Computed values

| Crystal | Symmetry | Case | Functional | Longest Lu–neighbour distance in the first coordination sphere [Å] | (V − V_0)/V_0 [%] |
|---|---|---|---|---|---|
| LuVO3 | Pnma | at 5 GPa | DFT-r2SCAN | 2.621 | -2.316 |